First-principles data

Cs2Pb2Te2Se (space group C2/m) / r2SCAN shifted to the HSE06 gap + spin-orbit coupling / refractive index extrapolated to infinite wavelength: 2.92 / optical permittivity ε_opt: 8.50 / n(589 nm): 3.18 / long-wavelength Δn: 0.554 / Δn at 589 nm: 0.881 / photon energy hν at the 1 per micron onset of direct absorption: 1.14 eV
Na1 Pd2 Pt1 Si2 (space group Imm2, orthorhombic) / r2SCAN meta-GGA / electronic density of states N(EF) with SO coupling: 0.24 per eV per atom
GaAl3BP5 (space group R3m) / DFT (PBEsol) / orientationally averaged effective hole mass (harmonic average): 0.299 m0
Au1 Ge4 Sr2 Zn3 (space group P-4m2, tetragonal) / r2SCAN meta-GGA / elastic constant C11: 103 GPa / elastic constant C12: 41.8 GPa / elastic constant C13: 53.2 GPa / elastic constant C33: 114 GPa / elastic constant C44: 33.5 GPa / elastic constant C66: 31.8 GPa
Si1 Ta2 (space group I4/mcm, tetragonal), iridium incorporated on the tantalum sublattice (Ir_Ta), 1 of 16 replaced / r2SCAN meta-GGA / average DOS within approximately ±0.4 eV of the Fermi level: 0.532 states/eV per atom
Cr1 O6 V1 Zr1 (space group P4_2nm, tetragonal) / r2SCAN+U / NV (300 K): 2e+20 per cm³ / energy offset ΔE to the next same-spin valence band: 0.00 eV / separation of the valence-band edges of the two spin channels: 0.53 eV
C16H48Si8 (space group P-1) / r2SCAN+rVV10 / mh at 18° to the (001) plane normal: 6.1 m0 / hole effective mass at 21 degrees from the direction perpendicular to the bc plane: 24 m0 / effective hole mass along a direction 15 degrees from the crystallographic b axis: 47 m0
In2 Te3 (space group Cc, monoclinic) / r2SCAN and r2SCAN+rVV10 (remark: signs depend on the cell's orientation) / ionic Pockels coefficient r33: 9.06 pm/V / ionic Pockels coefficient r13: -5.60 pm/V / ionic Pockels coefficient r11: 2.79 pm/V / ionic Pockels coefficient r51: -0.84 pm/V / ionic Pockels coefficient r53: 1.48 pm/V / ionic Pockels coefficient r23: -1.27 pm/V
Ba2 Ce1 Mn1 S5 (space group Cmc2_1, orthorhombic) / r2SCAN+rVV10 shifted to the HSE06 gap / index of refraction along a at a wavelength of 589 nm: 2.65 / refractive index along the b axis at 589 nm: 2.74 / real part of the refractive index for E ∥ c at 589 nm: 2.55
KNiFeF6 (space group P312) / r2SCAN+U / E_hull: 20 meV atom⁻¹ / volumetric mass density: 3.23 g/cm³
Cr1 Cu1 Mn1 S4 (space group Imma, orthorhombic), evaluated at temperature T = 300 K / r2SCAN meta-GGA / cubic anharmonicity of the forces at classical thermal amplitudes as a percentage of the harmonic term: 17 / percentage contribution of four-phonon processes to the scattering of heat-carrying phonons: 5 / percentage of lattice thermal conductivity from wave-like tunnelling: 2
Ba4PdCu (space group P2/m) / r2SCAN+rVV10 / electric field gradient (EFG) Vzz at palladium nuclei: -1.39 ×10²¹ V/m² / asymmetry parameter of the electric field gradient at Pd: 0.43 / magnitude of CQ(Pd): 22.2 MHz / highest Pd NQR frequency: 6.44 MHz / electric field gradient (EFG) Vzz at copper nuclei: -1.23 ×10²¹ V/m² / asymmetry parameter of the electric field gradient at Cu: 0.50